Simulation summary

Q: What does SCAN give for Au2Nb3 in #139 ((001) biaxial strain, ε_∥ = +1%, ε_⊥ = 0)?
A: The density of states within about 0.2 eV of the Fermi level is 0.658 states/eV per atom.

Q: What does WC give for TiTa2N3 in #190?
A: The density of states within about 0.4 eV of the Fermi level is 0.260 states/eV per atom.

Task: estimate the r²SCAN+D3(BJ) result for a 2D sheet of SrH2S2 (2L, parallel, top-layer H over bottom-layer S).
Answer: binding energy of the two layers 0.236 J/m²

Task: estimate the r2SCAN result for OsMnRbO6 in #149.
Answer: electrons per atom (filled shells, O 2p) 4.8 and band centre from the valence band top (filled shells, O 2p) -3.70 eV

Task: estimate the r²SCAN+rVV10 result for NiPS3 in R-3.
Answer: mean Bader charge (Ni) 0.85 e, mean Bader charge (P) 1.19 e and mean Bader charge (S) -0.68 e

Q: What does r²SCAN+U give for CeFr2F6 in #164?
A: The formation energy is -3.58 eV per atom.

Q: What does r2SCAN give for filled skutterudite Ru4CeP12?
A: The rms displacement along one axis at 0 K (Ce) is 0.038 Å, the rms displacement along one axis at 0 K (Ru) is 0.029 Å and the rms displacement along one axis at 0 K (P) is 0.043 Å.

Q: What does r²SCAN with HSE06 band edges give for the tantalum self-interstitial (Ta_i) in M'-TaLuO4?
A: The unpaired electrons (charge +5) is 0.00, the unpaired electrons (charge +4) is 1, the unpaired electrons (charge +3) is 0.00, the unpaired electrons (charge +2) is 1, the unpaired electrons (charge +1) is 0.00 and the unpaired electrons (charge 0) is 1.

Q: What does r²SCAN with HSE06 band edges give for interstitial H in AgBiS2 in R-3m?
A: The transition level above valence band (+1/-1) is 0.96 eV and the transition level below conduction band (+1/-1) is 0.15 eV.

Task: estimate the PBEsol result for LaZn2Si2 in #123 (remark: doubtful).
Answer: resistivity times mean free path, ρλ (along c) 15.33 10⁻¹⁶ Ω m²

Task: estimate the r2SCAN result for frankdicksonite (BaF2).
Answer: bulk modulus 61 GPa
When it is measured, the bulk modulus is 57 GPa (cubic, 293 K, polycrystal average from single-crystal data).

Task: estimate the PET-MAD-S 1.6 (machine-learned potential) result for TiNbZn2 in P4/mmm (+2% uniaxial strain along [100], other dimensions held).
Answer: lowest optical phonon at the zone centre (negative if imaginary) 152.3 cm⁻¹

Q: What does r2SCAN give for RhBa4AsBrCl in #10 (under uniaxial strain of +1% in the [010] direction)?
A: The lowest optical phonon at the zone centre (negative if imaginary) is 25.39 cm⁻¹.

Task: estimate the LDA result for Mg2NiPd in Fm-3m.
Answer: lowest optical phonon at the zone centre (negative if imaginary) 134.3 cm⁻¹

Task: estimate the vdW-DF-cx result for ZnIr3 in #123 (remark: without LO-TO splitting).
Answer: highest zone-center phonon 216 cm⁻¹

Q: What does r2SCAN give for a (21-31) slab of Rh5Sr6O15 in #155 (terminated by O (out of RhO2), with Sr (out of SrO), a half-occupied layer of O, Rh, SrO, RhO, 2 O and RhO2 beneath, from the bulk band edges)?
A: The surface electron affinity is 3.72 eV.